First-principles data

Q: What does DD-RSH-CAM give for a vacancy on the O sublattice (V_O) in Pb2(SO4)F2 (lead fluoride sulfate) (C2/c) (site (-0.01, 0.26, 0.61), multiplicity 8, Wyckoff letter f) (remark: further charges may be stable)?
A: The transition level above valence band (+2/0) is 2.82 eV and the transition level below conduction band (+2/0) is 3.69 eV.

Q: What does r2SCAN with HSE06 band edges give for Sb on Ge's site in SnGe3O8 (Immm) (site 4f at 0.25 0.5 0) (remark: further charges may be stable)?
A: The transition level above valence band (+1/0) is 3.26 eV and the transition level below conduction band (+1/0) is 0.02 eV.

Q: What does DFT-HSE06 give for F on O's site in amorphous Sc2O3 (mean over sites) (remark: this method failed its lab check; a learned potential made the glass; the carrier often lies away from the defect)?
A: The transition level above valence band (+1/0) is 4.85 eV, the transition level below conduction band (+1/0) is 0.64 eV, the transition level above valence band (0/-1) is 4.89 eV, the transition level below conduction band (0/-1) is 0.59 eV, the transition level above valence band (+1/-1) is 4.87 eV and the transition level below conduction band (+1/-1) is 0.62 eV.

Q: What does DFT-r2SCAN give for a defect pair of Zn-site Si and Zn-site Si (Si_Zn–Si_Zn) in zincite (zinc oxide) (remark: Si_Zn–Si_Zn(+4) may not be converged; at or just beyond a band edge in HSE06)?
A: The transition level above valence band (+4/+2) is 1.56 eV.

Q: What does DD-RSH-CAM give for Zr-site Al (Al_Zr) in W3ZrFr2O12 (C2) (remark: further charges may be stable)?
A: The transition level above valence band (+2/-1) is 2.45 eV and the transition level below conduction band (+2/-1) is 3.19 eV.

Q: What does DD-RSH-CAM give for Mg on Ga's site in GaAl2P3 (Cc)?
A: The transition level above valence band (0/-1) is 0.08 eV and the transition level below conduction band (0/-1) is 2.36 eV.

Q: What does PBE0 give for P on Si's site next to Si on N's site in β-Si3N4 (P63/m) (remark: P_Si–Si_N(+2) can rearrange into a lower defect; the host may rearrange around P_Si–Si_N(+2); P_Si–Si_N(0) can rearrange into a lower defect; P_Si–Si_N can rearrange into a lower defect)?
A: The transition level above valence band (+2/0) is 2.39 eV.

Q: What does DFT-HSE06 give for O-site Se (Se_O) in monoclinic gallium oxide (crystallographic site 4i, (x, y, z) = (0.16, 0, 0.61)) (remark: further charges may be stable)?
A: The transition level above valence band (+4/+2) is 1.22 eV, the transition level below conduction band (+4/+2) is 2.99 eV, the transition level above valence band (+2/0) is 1.67 eV and the transition level below conduction band (+2/0) is 2.54 eV.